Computed values

When O8Si3Ti (Immm) is calculated with r2SCAN, the unit cell volume (24 atoms) is 203.2 Å³ and the volume per atom is 8.466 Å³.
When La2PuO6 (Immm) is calculated with r2SCAN, the unit cell volume is 254.7 Å³ and the number of atoms in the cell is 18.